First-principles data

Li2CuFeO4 in P2/c was studied in r²SCAN+U, where its unit cell volume (Z = 2) equals 144.2 Å³.
Within DFT (PBEsol), In3GaScAlN6 in Cm is found to have a unit cell volume of 327.8 Å³ and a number of atoms in the cell of 24.
Within PET-OMAD-S (machine-learned potential), anti-Ruddlesden-Popper Ca4P2O is found to have a unit cell volume (14 atoms) of 295.0 Å³ and a volume per atom of 21.07 Å³.
Within DFT-LDA, ZrGe2SiTe8 in C2/m is found to have a unit cell volume (24 atoms) of 674.6 Å³.